First-principles data

vdW-DF2 run on YHf2N3 (space group P-3m1) finished: cell volume V (Z = 1) = 79.25 Å³
Stillinger-Weber (force field) run on Zn5S2Te3 (space group Imm2, no. 44) finished: cell volume V = 497.1 Å³, number of formula units Z = 2
r2SCAN+rVV10 run on antarcticite (CaCl2·6H2O) finished: cell volume V = 201.8 Å³, number of formula units Z = 1, volume per atom = 9.610 Å³
B3LYP run on CoBr2 (space group P-3m1) (remark: it relaxed far from the starting structure) finished: cell volume V = 116.4 Å³, number of atoms in the cell = 3
DFT (r2SCAN) run on strontium selenogallate (SrGa2Se4) (space group Cccm, no. 66) finished: cell volume V (28 atoms) = 761.9 Å³
DFT (LDA) run on L12-ordered PtFe3 (remark: doubtful) finished: cell volume V (Z = 1) = 46.35 Å³
r2SCAN+rVV10 run on Ba6PbGe2 (space group P-62m) finished: cell volume V = 360.6 Å³, number of atoms in the cell = 9
DFT-PBE run on GaNaK2P2 (space group Ibam, no. 72) finished: cell volume V (24 atoms) = 625.9 Å³, volume per atom = 26.08 Å³
DFT (r2SCAN) run on V17S32 (space group R3m, no. 160) finished: cell volume V (hexagonal axes) = 2645 Å³, number of formula units Z = 3
r2SCAN+rVV10 run on geversite (platinum diantimonide) finished: cell volume V = 271.9 Å³, number of atoms in the cell = 12
DFT-PBEsol run on Al4Rh2Fe (space group I4/mmm, no. 139) finished: cell volume V = 196.6 Å³, number of formula units Z = 2
r2SCAN+U+rVV10 run on Co(OH)3·H2O (space group P21) finished: cell volume V (Z = 2) = 138.8 Å³
DFT-PBE run on Ga2SbP (space group P-4m2, no. 115) finished: cell volume V = 100.7 Å³, number of formula units Z = 1, volume per atom = 25.16 Å³
r2SCAN+rVV10 run on Ge3P4 (space group P-43m, no. 215) finished: cell volume V = 140.8 Å³, number of atoms in the cell = 7
DFT (r2SCAN) run on Re2TaTi (space group Fm-3m, no. 225) finished: cell volume V = 249.6 Å³, number of formula units Z = 4
DFT (r2SCAN) run on PbLi2Cs2O4 (space group C2/m, no. 12) finished: cell volume V = 286.7 Å³, number of formula units Z = 2, volume per atom = 15.93 Å³
DFT (r2SCAN) run on KLuO2 (space group R-3m) finished: cell volume V (hexagonal axes, Z = 3) = 182.5 Å³
r2SCAN+rVV10 run on AgY4Te (space group Pnma, no. 62) finished: cell volume V (24 atoms) = 658.6 Å³, volume per atom = 27.44 Å³
DFT (r2SCAN) run on GaAl7Ca2 (space group C222, no. 21) finished: cell volume V = 418.3 Å³, number of formula units Z = 2, volume per atom = 20.91 Å³
DFT (r2SCAN) run on Ni12Fe3Mn (space group P4/mmm, no. 123) finished: cell volume V (Z = 1) = 174.9 Å³, volume per atom = 10.93 Å³
DFT (r2SCAN) run on PuSbTe (space group P4/nmm, no. 129) finished: cell volume V = 174.0 Å³, number of formula units Z = 2
SG4 run on Zn2HgTe3 (space group Imm2, no. 44) finished: cell volume V = 358.6 Å³, number of atoms in the cell = 12
DFT (r2SCAN) run on Au5Ba2SbAs2 (space group P-4m2, no. 115) finished: cell volume V (Z = 1) = 252.3 Å³, volume per atom = 25.23 Å³
r2SCAN+rVV10 run on SnIrY2 (space group Fm-3m, no. 225) finished: cell volume V = 366.2 Å³, number of atoms in the cell = 16